Simulation summary

Calculations on trigonal Sb2Te (0001) deposited on rhombohedral Sb2Te2Se (0001) with r2SCAN+rVV10 (remark: this method failed a lab check: work of separation) yield a separation work of 0.37 J/m2.

With r2SCAN+rVV10, we obtain for cubic CoSi (111) deposited on hexagonal AlN (0001)A (remark: this method failed a lab check: work of separation) a separation work of 4.25 J/m2.

With r2SCAN+rVV10, we obtain for Pm-3m YB6(110) on Pnma SrHfO3(001) (remark: this method failed a lab check: work of separation) a separation work of 2.10 J/m2.

With r2SCAN+rVV10, we obtain for Fm-3m NaBr(100) on Pnma LaAsTe(100), fit 2 a separation work of 0.595 J/m2, a shortest distance across the interface of 2.99 Å and an interfacial dipole shift of 1.27 eV.

With r2SCAN+rVV10, we obtain for Cmcm Ta3N5(110) on I41/a CaWO4(001) a separation work of 0.949 J/m2, a shortest distance across the interface of 2.03 Å and an interfacial dipole shift of 0.336 eV.

Calculations on hexagonal V2AlC (0001) deposited on orthorhombic V6Si5 (010) with r2SCAN+rVV10 yield a separation work of 5.25 J/m2, a shortest distance across the interface of 2.39 Å and a work function of V2AlC minus that of V6Si5 of 0.0732 eV.

With r2SCAN+rVV10, we obtain for hexagonal NbN (10-10) deposited on rhombohedral KPrS2 (10-14) (remark: this method failed a lab check: work of separation) a separation work of 0.76 J/m2.

Calculations on hexagonal BN (0001) deposited on orthorhombic TaVO5 (100) with r2SCAN+rVV10 yield a separation work of 0.131 J/m2, a shortest distance across the interface of 2.64 Å and an interfacial dipole shift of -0.215 eV.

With r2SCAN+rVV10, we obtain for cubic TaC (100) deposited on tetragonal Sn (110) a separation work of 1.21 J/m2, a shortest distance across the interface of 2.31 Å and a work function of TaC minus that of Sn of -0.80 eV.

Calculations on cubic ThN (110) deposited on cubic TiW (110) [bcc (110)] with r2SCAN+rVV10 yield a separation work of 3.16 J/m2, a shortest distance across the interface of 2.08 Å and a work function of ThN minus that of TiW of -1.57 eV.

With r2SCAN+rVV10, we obtain for Pm-3m AuZn(110) on Im-3 IrAs3(110) (remark: this method failed a lab check: work of separation) a separation work of 1.71 J/m2.

With r2SCAN+rVV10, we obtain for I-4 Ni3P(110) on Fm-3m Al(100) a separation work of 2.88 J/m2, a shortest distance across the interface of 2.29 Å and a work function of Ni3P minus that of Al of 0.52 eV.

Calculations on cubic YP (100) deposited on hexagonal Ru (10-10) with r2SCAN+rVV10 yield a separation work of 3.19 J/m2, a shortest distance across the interface of 2.43 Å and a work function of YP minus that of Ru of -0.872 eV.

With r2SCAN+rVV10, we obtain for P42/mnm GeO2(100) on R-3m CdCN2(01-12) a separation work of 0.551 J/m2, a shortest distance across the interface of 1.97 Å and an interfacial dipole shift of 1.57 eV.

Calculations on tetragonal MnIr (110) deposited on α-Mg3Sb2 (0001) with r2SCAN+rVV10 (remark: this method failed a lab check: work of separation) yield a separation work of 2.46 J/m2.

With r2SCAN+rVV10, we obtain for R-3c GaBO3(10-11) on I4/mmm Sr4P2O(001), fit 2 a separation work of 1.73 J/m2, a shortest distance across the interface of 2.22 Å and an interfacial dipole shift of 0.478 eV.